Simulation summary

1. KBa₂USe₅ [Immm, no. 71]: DFT-HSE06 computed least direct gap 1.58 eV
2. Na₂SiAs₂ [Ibam, no. 72]: DFT-HSE06 computed least direct gap 1.64 eV, computed band gap with spin-orbit coupling 1.29 eV